Calculated properties

Calculations on VMoO2 (Pc) with r2SCAN+U yield a vib. entropy (50 K) of 4.4 J/(mol K), a vib. entropy (100 K) of 19.2 J/(mol K), a vib. entropy (200 K) of 52.0 J/(mol K), a vib. entropy (298 K) of 80.4 J/(mol K), a vib. entropy (600 K) of 141.6 J/(mol K) and a vib. entropy (1000 K) of 190.4 J/(mol K).
Calculations on Li4Ir2ZnGe (No. 115) with r2SCAN meta-GGA yield a distance to the convex hull of 57 meV per atom, a cohesive energy of 3.60 eV/atom, a Fermi-level density of states of 0.27 per eV per atom, a γ_band of 5.20 mJ/(mol K²), a crystal density of 8.77 g/cm3 and a formation energy per atom including spin-orbit coupling of -0.349 eV/atom.
Calculations on Sr2VO4F (P21/c) with PET-MAD, harmonic, at constant volume, on a structure that the potential relaxed and DFT didn't yield a MLIP harmonic C_V(298 K) of 159.2 J/(mol K).
Calculations on TiCoRuSi (No. 216) with r2SCAN meta-GGA yield a distance to the convex hull of 90 meV per atom, a cohesive energy of 5.83 eV/atom, a Fermi-level density of states of 0.32 per eV per atom, a γ_band of 3.04 mJ/(mol K²) and a crystal density of 7.78 g/cm3.
With r2SCAN meta-GGA, we obtain for ScRhF6 (No. 148) a vib. entropy (50 K) of 11.2 J/(mol K), a vib. entropy (100 K) of 45.6 J/(mol K), a vib. entropy (200 K) of 117.6 J/(mol K), a vib. entropy (298 K) of 176.8 J/(mol K), a vib. entropy (600 K) of 301.6 J/(mol K) and a vib. entropy (1000 K) of 400.0 J/(mol K).
Calculations on a-SiAlON (27.2 at.% Si, 11.7 at.% Al, 39.8 at.% O and 21.4 at.% N) with r2SCAN+rVV10 (remark: a learned potential made the glass) yield a vibrational contribution to the entropy at 300 K of 1.48 k_B per atom and a phonon zero-point energy of 103 meV per atom.
With r2SCAN, harmonic, at constant volume, we obtain for Nb2CuSi2 (No. 127) (element: Cu) a harmonic heat capacity C_V at 298 K (r2SCAN) of 110.5 J/(mol K).
Calculations on amorphous Zr-doped SiO2 (17 cation % Zr) with r2SCAN+rVV10 (remark: a learned potential made the glass) yield a vibrational contribution to the entropy at 300 K of 1.80 k_B per atom and a phonon zero-point energy of 98.6 meV per atom.